* PaMn<sub>2</sub>Na<sub>2</sub>Se<sub>6</sub> in C2/m, monoclinic: r²SCAN+rVV10 unsigned on-site spin magnetic moment (Mn, w/ SOC) 4.15 μ_B, unsigned on-site spin magnetic moment (Pa, w/ SOC) 0.21 μ_B, net spin magnetic moment including spin–orbit interaction 8.99 μB per formula unit
* YLi<sub>4</sub>P<sub>2</sub> in R-3m, rhombohedral: r²SCAN+D4 volume 15.5 A^3/atom